Simulation summary

ScSbO4 (space group P2_1/c); r²SCAN, Reuss's bound at 300 K; r2SCAN-calculated K_Reuss at 300 K: 186.7 GPa
Gd3Pd4 intermetallic (space group R-3); r²SCAN, Reuss's bound at 300 K; r2SCAN-calculated K_Reuss at 300 K: 90.9 GPa
bcc Fe (space group Im-3m); r²SCAN, Reuss's bound at 300 K; r2SCAN-calculated K_Reuss at 300 K: 167.8 GPa [lab value: bulk modulus 173 GPa (bcc)]